DFT results

[r²SCAN] elemental boron (B) (space group Pnnm): isochoric heat capacity (50 K) = 0.1 J/(mol K), isochoric heat capacity (100 K) = 1.1 J/(mol K), isochoric heat capacity (200 K) = 5.9 J/(mol K), isochoric heat capacity (298 K) = 11.1 J/(mol K), isochoric heat capacity (600 K) = 19.7 J/(mol K), isochoric heat capacity (1000 K) = 22.8 J/(mol K) [lab value: B (β-rhombohedral, R-3m): heat capacity 11.088 J/(mol K) (298 K)]
[r2SCAN+rVV10] Li₂HgBr₄ (space group I4̄): isochoric heat capacity (50 K) = 81.9 J/(mol K), isochoric heat capacity (100 K) = 119.0 J/(mol K), isochoric heat capacity (200 K) = 152.6 J/(mol K), isochoric heat capacity (298 K) = 163.1 J/(mol K), isochoric heat capacity (600 K) = 171.5 J/(mol K), isochoric heat capacity (1000 K) = 173.6 J/(mol K)
[r²SCAN] lithium platinate (Li2PtO3) (space group C2/m): isochoric heat capacity (50 K) = 11.4 J/(mol K), isochoric heat capacity (100 K) = 38.4 J/(mol K), isochoric heat capacity (200 K) = 87.6 J/(mol K), isochoric heat capacity (298 K) = 114.0 J/(mol K), isochoric heat capacity (600 K) = 139.2 J/(mol K), isochoric heat capacity (1000 K) = 145.8 J/(mol K)
[r²SCAN] CuAuF₄ (space group P1̄): isochoric heat capacity (50 K) = 37.8 J/(mol K), isochoric heat capacity (100 K) = 73.8 J/(mol K), isochoric heat capacity (200 K) = 114.6 J/(mol K), isochoric heat capacity (298 K) = 130.8 J/(mol K), isochoric heat capacity (600 K) = 144.6 J/(mol K), isochoric heat capacity (1000 K) = 147.6 J/(mol K)
[r²SCAN] beta-Ag2Te (space group P21/c): isochoric heat capacity (50 K) = 48.3 J/(mol K), isochoric heat capacity (100 K) = 66.0 J/(mol K), isochoric heat capacity (200 K) = 72.3 J/(mol K), isochoric heat capacity (298 K) = 73.8 J/(mol K), isochoric heat capacity (600 K) = 74.7 J/(mol K), isochoric heat capacity (1000 K) = 74.7 J/(mol K) [lab value: heat capacity 20.9 cal/(mol K) (298 K)]
[r²SCAN] Ba₂AgTeO₆ (space group I4/m): isochoric heat capacity (50 K) = 54 J/(mol K), isochoric heat capacity (100 K) = 112 J/(mol K), isochoric heat capacity (200 K) = 177 J/(mol K), isochoric heat capacity (298 K) = 207 J/(mol K), isochoric heat capacity (600 K) = 237 J/(mol K), isochoric heat capacity (1000 K) = 245 J/(mol K)
[r2SCAN+rVV10] KGaCl4 (space group Pnna): isochoric heat capacity (50 K) = 61.2 J/(mol K), isochoric heat capacity (100 K) = 100.2 J/(mol K), isochoric heat capacity (200 K) = 129.6 J/(mol K), isochoric heat capacity (298 K) = 139.2 J/(mol K), isochoric heat capacity (600 K) = 147.0 J/(mol K), isochoric heat capacity (1000 K) = 148.8 J/(mol K)
[r²SCAN] AgZn₂AlO₄ (space group I4̄2m): isochoric heat capacity (50 K) = 37.6 J/(mol K), isochoric heat capacity (100 K) = 72.8 J/(mol K), isochoric heat capacity (200 K) = 125.6 J/(mol K), isochoric heat capacity (298 K) = 154.4 J/(mol K), isochoric heat capacity (600 K) = 185.6 J/(mol K), isochoric heat capacity (1000 K) = 194.4 J/(mol K)